## Ca2O3Zn in Cmc2_1
G0W0@r2SCAN results
calculated smallest vertical QP gap minus fundamental QP gap (G₀W₀ without e–h interaction): 0.14 eV